Calculated properties

AlVO₄ (aluminium orthovanadate) (C222₁) by DFT-r2SCAN => theoretical bandgap 3.77 eV
Lu₂C₃N₆ (R3̄c), uniaxially strained by +1.6% along [11̄00], zero transverse strain by DFT-HSE06 => theoretical bandgap 5.39 eV
γ-Nb₄N₃ (I4/mmm) by DFT-PBEsol => theoretical bandgap 0.00 eV; vs experiment: Nb4N3 (tetragonal, I4/mmm): band gap = 0 eV (a metal, no gap)
AuMnRbCl₆ (C2) by DFT-HSE06 => theoretical bandgap 2.02 eV
ScNb3O6 (R-3) by DFT-HSE06 => theoretical bandgap 1.09 eV
InPd₂F₈ (C2/m), uniaxial strain ∥ [010]: -0.5% by DFT-HSE06 => theoretical bandgap 0.00 eV
PtTlNaO₄ (Imma) by DFT-HSE06 => theoretical bandgap 2.28 eV
C₆H₈B₂Te₄ (P1̄), under 0.5 GPa by DSH => theoretical bandgap 2.88 eV
Zr₃S₂Se₄ (R3), under 0.5 GPa by HSE06+D3 => theoretical bandgap 1.19 eV
V₄Mn₃GdO₁₂ (R3̄) by r2SCAN+U => theoretical bandgap 0.45 eV
α-bismuth sesquioxide by evGW0@PBEsol => theoretical bandgap 3.23 eV; vs experiment: band gap = 2.8 eV (approximate)
Nb₂NiLaO₇Br (P4/mmm) by PBEsol+DMFT => theoretical bandgap 1.05 eV
Bi₃Pd₄Ba₂Sb (P4̄m2) by DFT-HSE06 => theoretical bandgap 0.00 eV
Ti2GeO5 (Pmmn) by DFT-HSE06 => theoretical bandgap 3.51 eV
Sr₃Ge₂O₇ (I4/mmm) by DFT-HSE06 => theoretical bandgap 3.38 eV
Ge2H2Cl4 (P21/c) by PBE0-1/3 => theoretical bandgap 6.83 eV
PtCo₄TiHf₄CaSb₆ (P3m1) by DFT-r2SCAN => theoretical bandgap 0.11 eV
NpPdNiO₆ (P3̄1c) by DFT-HSE06 => theoretical bandgap 2.53 eV
Ca₆Se₃O₂ (C2/m), -1% equibiaxial strain in (001) by LAK => theoretical bandgap 0.46 eV
RuN₄H₁₄S₂O₆ (P2₁/c) by r2SCAN+rVV10 => theoretical bandgap 3.01 eV
AgKC₂ (P4/mmm) by DFT-HSE06 => theoretical bandgap 3.33 eV
Al₂IrMn (I4/mmm) by DFT-r2SCAN => theoretical bandgap 0.00 eV
Ge₅Se₆ (C2/m) by DFT-HSE06 => theoretical bandgap 0.00 eV
ScYN₂ (P4/mmm), superlattice period 3 + 3 by GW (G₀W₀@HSE06) => theoretical bandgap 1.11 eV
C₆H₄BrNO (P2₁) by rVV10 => theoretical bandgap 0.60 eV
Rh₂TiP₁₂ (C2/c) by DFT-HSE06 => theoretical bandgap 0.00 eV
C28H20CoN8O12 (C2) by DFT-HSE06 => theoretical bandgap 2.58 eV
GaNb (Cmcm), -1.5% equibiaxial strain in (010) by DFT (LDA) => theoretical bandgap 0.00 eV
Ga₂CoSe₄ (I4̄2m), +0.75% equibiaxial strain in (001) by DFT-PBEsol => theoretical bandgap 0.17 eV
high-temperature tetragonal niobyl phosphate by DFT-HSE06 => theoretical bandgap 4.99 eV
Sr₂SiSe₄ (Pnma) by r2SCAN+rVV10 => theoretical bandgap 2.85 eV
Mg₃BN₃ (magnesium boronitride) (P4/mmm), under biaxial strain of +3% in the (001) plane, other dimensions fixed by DFT-HSE06 => theoretical bandgap 1.15 eV